Calculated properties

r²SCAN predicts that Sc4Ni2PdZn in R-3m has a unit cell volume (hexagonal axes) of 404.9 Å³ and a number of formula units Z of 3.

PET-OMAD-S+D3(BJ) (machine-learned potential) predicts that orthorhombic MoW2Si6 in C222, No. 21 has a unit cell volume (Z = 2) of 231.7 Å³ and a volume per atom of 12.87 Å³.